Calculated properties

According to HSE06+D3, a sheet of ordered HfS1.5Se0.5 [#6] (1 layer thick) has an energy of cleavage of 0.24 J/m2.